Calculated properties

Compound	Symmetry	Theory	Mean surface energy of the equilibrium morphology [J/m²]	Area fraction of the dominant facet family in the Wulff shape [%]	Flatness of the equilibrium crystal habit	Elongation of the equilibrium crystal shape	Wulff shape sphericity Ψ	Energy of formation for a particle 5 nanometres in size [eV per atom]
Y2Zr2N3	R-3m	r²SCAN	1.16	51	1.17	1	0.87	-1.464
Gd2O5S2Ti2	I4/mmm	r²SCAN	0.63	61	2.9	1	0.74	-3.073
SV5W4	Cmcm	PBEsol	2.43	44	1.71	1.03	0.86	0.002
B3HNSc3	R-3m	r²SCAN	1.16	63	3.77	1	0.69	-1.049